First-principles data

HSE06 run on Ba3Pb2(BO3)3Cl (space group C2221) finished: theoretical band gap E_g = 4.44 eV
r²SCAN run on Ag5Zn4 (space group I4/mmm), (301) surface finished: specific surface energy = 0.93 J/m²
r²SCAN+rVV10 run on YMnInSe3 (space group P21/m) finished: largest phonon frequency in the Brillouin zone = 253 cm⁻¹, highest Γ-point LO phonon wavenumber = 253 cm⁻¹, average phonon frequency ⟨ω⟩ = 125 cm⁻¹, Debye temperature from the first moment of the phonon density of states = 239 K, maximum phonon gap width Δω_max = 0 cm⁻¹, zero-point energy = 23.2 meV/atom
HSE06 + spin-orbit coupling run on ScInSe2 (space group R3m), conduction electrons finished: Seebeck coefficient at 300 K and a carrier concentration of 1e+18 cm⁻³ = -513 μV/K, Seebeck coefficient at 300 K and a carrier concentration of 1e+19 cm⁻³ = -318 μV/K, Seebeck coefficient at 300 K and a carrier concentration of 1e+20 cm⁻³ = -141 μV/K, Seebeck coefficient at 300 K and a carrier concentration of 1e+21 cm⁻³ = -56 μV/K
r²SCAN run on Ca2Pt3Al5 (space group Cmc21) finished: density of states at the Fermi level = 0.43 per eV per atom
PBEsol run on InGa3Al4As8 (space group C2) finished: CBM effective mass = 0.07 m0
r²SCAN run on CaCd2P2 (space group P-3m1), (0001) surface plane, terminated by Cd over P, from the bulk band edges finished: surface ionisation energy = 4.13 eV
HSE06 + spin-orbit coupling run on Cs3Bi2Br9 (space group P-3m1), holes finished: Seebeck coefficient at 300 K and a carrier concentration of 1e+18 cm⁻³ = 594 μV/K, Seebeck coefficient at 300 K and a carrier concentration of 1e+19 cm⁻³ = 396 μV/K, Seebeck coefficient at 300 K and a carrier concentration of 1e+20 cm⁻³ = 198 μV/K, Seebeck coefficient at 300 K and a carrier concentration of 1e+21 cm⁻³ = 37 μV/K
BEEF-vdW run on GaBr2I (space group P-1), at 4 gigapascals finished: mean atomic volume = 30.5 Å3/atom
GW (G0W0 from PBE) run on Sc2InN3 (space group P-3m1) finished: theoretical band gap E_g = 2.05 eV
HSE06 run on PbEu2SnTe4 (space group P4/mmm) finished: theoretical band gap E_g = 0.89 eV
WC run on ReFePt (space group P3m1) (remark: not the ground state) finished: mean atomic volume = 13.6 Å3/atom